| Compound | Space group | Method | Largest longitudinal e [C/m²] | Largest longitudinal d [pC/N] | Largest shear d [pC/N] | Size of hydrostatic d [pC/N] | Largest longitudinal g [mV m/N] | Largest thickness coupling k2 [%] |
|---|---|---|---|---|---|---|---|---|
| SrCaSn2O6 | Pmn21 | r2SCAN | 0.29 | 1.6 | 3.1 | 0.4 | 12.4 | 0.2 |
| CoPS | No. 29 | r2SCAN | 0.13 | 0.4 | 0.8 | 0.1 | 2.4 | 0.0 |
| Bi14O16(SeO4)5 | C2 | r2SCAN | 0.70 | 8.0 | 11.6 | 2.3 | 25.8 | 1.2 |
| Ca₂InGaO₅ | No. 36 | r2SCAN | 0.68 | 5.8 | 7.7 | 3.3 | 53.9 | 2.6 |
| CsC₄O₃SF₉ | No. 4 | r2SCAN+rVV10 and r2SCAN | 0.02 | 1.7 | 3.4 | 0.1 | 62.2 | 0.1 |
| SrBiO₂(NO₃) | No. 8 | r2SCAN | 0.21 | 2.2 | 4.2 | 2.3 | 25.0 | 0.6 |
| BaCuF₄ | No. 36 | r2SCAN and HSE06 | 0.59 | 8.3 | 22.8 | 2.9 | 84.0 | 3.4 |